Calculated properties

Al2 C3 Hf5 (space group R-3m) was studied in r2SCAN, where its isochoric heat capacity (50 K) equals 46 J/(mol K), its isochoric heat capacity (100 K) equals 114 J/(mol K), its isochoric heat capacity (200 K) equals 174 J/(mol K), its isochoric heat capacity (298 K) equals 205 J/(mol K), its isochoric heat capacity (600 K) equals 236 J/(mol K) and its isochoric heat capacity (1000 K) equals 244 J/(mol K).
Within r2SCAN+rVV10, silicon lithium boron oxide glass (Li/(Si+Li+B) = 0.12, B/(Si+Li+B) = 0.07) (remark: a learned potential made the glass) is found to have a vibrational entropy at 300 K of 1.72 k_B per atom and a zero-point energy of 104 meV/atom.
Al8 Mo1 Pt4 Ta1 Ti2 (space group Fmm2) was studied in PBEsol+DMFT, where its electronic heat capacity coefficient γ equals 28.53 mJ/(mol K²).
Pd1 Sn2 (space group Fm-3m) was studied in r2SCAN, harmonic, at constant volume, where its harmonic heat capacity at 298 K by r2SCAN equals 72.9 J/(mol K).
Within r2SCAN+rVV10, Ba1 La1 S2 (space group P63/mmc) is found to have an energy above hull of 50 meV/atom, a cohesive energy of 5.56 eV/atom, a states at Fermi level of 0.47 per eV per atom, an unenhanced Sommerfeld coefficient of 4.44 mJ/(mol K²) and a density of 4.99 g/cm³.
Within r2SCAN+rVV10, harmonic, at constant volume, Ag3 As1 Se4 (space group Pmn21) is found to have a harmonic heat capacity at 298 K by r2SCAN of 192.0 J/(mol K).
Within r2SCAN+U, Gd1 Mn2 O5 Ra1 (space group P4/mmm) is found to have an energy above hull of 0.0 meV/atom, a states at Fermi level of 0.09 per eV per atom, an unenhanced Sommerfeld coefficient of 1.80 mJ/(mol K²), a density of 7.81 g/cm³ and a formation energy with spin-orbit coupling of -2.761 eV/atom.
Within PBEsol+DMFT, Al1 Ga1 Mn4 (space group Cmmm) is found to have an electronic heat capacity coefficient γ of 24.132 mJ/(mol K²).
Ag2 Au4 La3 (space group C2/m) was studied in r2SCAN, where its energy above hull equals 8 meV/atom, its cohesive energy equals 4.18 eV/atom, its states at Fermi level equals 0.76 per eV per atom, its unenhanced Sommerfeld coefficient equals 16.20 mJ/(mol K²), its density equals 10.76 g/cm³ and its formation energy with spin-orbit coupling equals -0.724 eV/atom.
Within r2SCAN+U, Mg3Fe2O7 (space group Cmc21) is found to have a vibrational entropy (50 K) of 6 J/(mol K), a vibrational entropy (100 K) of 32 J/(mol K), a vibrational entropy (200 K) of 115 J/(mol K), a vibrational entropy (298 K) of 196 J/(mol K), a vibrational entropy (600 K) of 374 J/(mol K) and a vibrational entropy (1000 K) of 520 J/(mol K).
Within r2SCAN, Fe1 Ni2 Ti3 (space group P4/mmm) is found to have an energy above hull of 39 meV/atom, a cohesive energy of 4.97 eV/atom, a states at Fermi level of 0.80 per eV per atom, an unenhanced Sommerfeld coefficient of 11.28 mJ/(mol K²) and a density of 6.59 g/cm³.
Within PBEsol+DMFT, the (010) surface of Ti5V3C2N2 (space group Cm) (3.4 Å film) is found to have an electronic heat capacity coefficient γ of 27.72 mJ/(mol K²).